Computed values

Compound	Space group	Case	measured	Method	Remark	Result
RhPdGe2	Pmn21	-	-	r²SCAN	-	energy above hull 9 meV/atom; cohesive energy 4.83 eV/atom; states at Fermi level 0.31 per eV per atom; unenhanced Sommerfeld coefficient 2.96 mJ/(mol K²); density 9.47 g/cm³
1T-palladium disulfide (PdS2)	P-3m1	-	-	PBEsol+DMFT	-	electronic heat capacity coefficient γ 2.619 mJ/(mol K²)
tetragonal B2Cr5P	I4/mcm	-	-	r²SCAN	-	energy above hull 11 meV/atom; cohesive energy 4.50 eV/atom; states at Fermi level 0.65 per eV per atom; unenhanced Sommerfeld coefficient 12.24 mJ/(mol K²); density 6.45 g/cm³
AgZn with 4 of 10 Ag atoms replaced by Pt	-	-	-	r²SCAN	-	volume change on forming from the elements -2.45 %; heat of formation -0.2790 eV/atom; energy above competing phases 0.0248 eV/atom
orthorhombic HfO4Pt	Pmn21	-	-	r²SCAN, quasi-harmonic to first order, at constant pressure, with the electrons' part, if any	-	heat capacity at constant pressure at 300 K by r2SCAN 111.0 J/(mol K)
Zr3Au4Ge4	Pm	-	-	r²SCAN	-	energy above hull 75 meV/atom; cohesive energy 4.68 eV/atom; states at Fermi level 0.18 per eV per atom; unenhanced Sommerfeld coefficient 4.7 mJ/(mol K²); density 10.58 g/cm³; formation energy with spin-orbit coupling -0.496 eV/atom
tetragonal BCCoPu	P4/nmm	-	-	r²SCAN	-	energy above hull 16 meV/atom; cohesive energy 5.79 eV/atom; states at Fermi level 0.70 per eV per atom; unenhanced Sommerfeld coefficient 6.56 mJ/(mol K²); density 11.42 g/cm³; formation energy with spin-orbit coupling -0.385 eV/atom
orthorhombic NiSr3	Cmcm	-	-	r²SCAN+rVV10	-	energy above hull 108 meV/atom; cohesive energy 2.59 eV/atom; states at Fermi level 0.51 per eV per atom; unenhanced Sommerfeld coefficient 4.84 mJ/(mol K²); density 3.55 g/cm³
Sc4HfRh5	P4/mmm	-	-	r²SCAN	-	energy above hull 7 meV/atom; cohesive energy 6.01 eV/atom; states at Fermi level 0.50 per eV per atom; unenhanced Sommerfeld coefficient 11.7 mJ/(mol K²); density 8.65 g/cm³; formation energy with spin-orbit coupling -1.041 eV/atom
Mg4InGa5	P4/mmm	-	-	r²SCAN	-	energy above hull 87 meV/atom; cohesive energy 2.41 eV/atom; states at Fermi level 0.34 per eV per atom; unenhanced Sommerfeld coefficient 8.1 mJ/(mol K²); density 4.84 g/cm³
cubic Au12Ge	Im-3	-	-	r²SCAN	-	energy above hull 81 meV/atom; cohesive energy 3.38 eV/atom; states at Fermi level 0.36 per eV per atom; unenhanced Sommerfeld coefficient 10.9 mJ/(mol K²); density 17.39 g/cm³; formation energy with spin-orbit coupling 0.083 eV/atom
hexagonal Bi2FeLa6	P-62m	on the lattice of Y6FeBi2	-	PBEsol+DMFT	-	electronic heat capacity coefficient γ 40.941 mJ/(mol K²)
orthorhombic CrMnRu2	Amm2	-	-	r²SCAN	-	energy above hull 141 meV/atom; cohesive energy 4.76 eV/atom; states at Fermi level 0.67 per eV per atom; unenhanced Sommerfeld coefficient 6.32 mJ/(mol K²); density 9.63 g/cm³
Cu10Sn3:Au,Zn (10 Au_Cu per 20 Cu sites, 2 Zn_Sn per 6 Sn sites)	-	-	-	r²SCAN	it fails the test of stability	volume change on forming from the elements -3.61 %; heat of formation -0.0540 eV/atom; energy above competing phases 0.063 eV/atom
orthorhombic Ga2MgPt4Ti	Amm2	-	-	PBEsol+DMFT	-	electronic heat capacity coefficient γ 11.120 mJ/(mol K²)
monoclinic AsVZr	P21/m	-	-	r²SCAN	-	energy above hull 26 meV/atom; cohesive energy 5.36 eV/atom; states at Fermi level 0.23 per eV per atom; unenhanced Sommerfeld coefficient 1.62 mJ/(mol K²); density 7.19 g/cm³
a-In2O3-ZnO-WO3 (20.3 mol% ZnO and 10.2 mol% WO3, balance In2O3)	-	-	-	r²SCAN+rVV10	a learned potential made the glass	vibrational entropy at 300 K 2.73 k_B per atom; zero-point energy 60.7 meV/atom
Nb2FePd9	P4/mmm	-	-	r²SCAN	-	energy above hull 27 meV/atom; cohesive energy 4.86 eV/atom; states at Fermi level 0.30 per eV per atom; unenhanced Sommerfeld coefficient 8.5 mJ/(mol K²); density 11.03 g/cm³
trigonal As2MgO6	P-31m	-	-	PET-OMAD-S (machine-learned potential)	-	entropy at 298.15 K 129.87 J/(mol K)
hexagonal Cd(OH)Cl (cadmium hydroxide chloride)	P63mc	-	standard entropy = 21 cal/(mol K) (298 K)	r²SCAN+rVV10	-	vibrational entropy (50 K) 15.2 J/(mol K); vibrational entropy (100 K) 37.2 J/(mol K); vibrational entropy (200 K) 74.0 J/(mol K); vibrational entropy (298 K) 101.6 J/(mol K); vibrational entropy (600 K) 158.0 J/(mol K); vibrational entropy (1000 K) 203.2 J/(mol K)
MgTaPd6	P4/mmm	-	-	r²SCAN	-	energy above hull 0.0 meV/atom; cohesive energy 4.84 eV/atom; states at Fermi level 0.30 per eV per atom; unenhanced Sommerfeld coefficient 5.68 mJ/(mol K²); density 11.56 g/cm³; formation energy with spin-orbit coupling -0.555 eV/atom
monoclinic FeSc3Si3	C2/m	-	-	r²SCAN	-	energy above hull 2 meV/atom; cohesive energy 5.16 eV/atom; states at Fermi level 0.46 per eV per atom; unenhanced Sommerfeld coefficient 7.63 mJ/(mol K²); density 3.86 g/cm³
triclinic Mo6NbV2	P-1	-	-	r²SCAN	-	energy above hull 54 meV/atom; cohesive energy 5.58 eV/atom; states at Fermi level 0.54 per eV per atom; unenhanced Sommerfeld coefficient 11.34 mJ/(mol K²); density 9.27 g/cm³
tetragonal Ni8Sn	I4/mmm	-	-	r²SCAN	-	energy above hull 54 meV/atom; cohesive energy 4.50 eV/atom; states at Fermi level 1.03 per eV per atom; unenhanced Sommerfeld coefficient 21.87 mJ/(mol K²); density 9.47 g/cm³; formation energy with spin-orbit coupling -0.005 eV/atom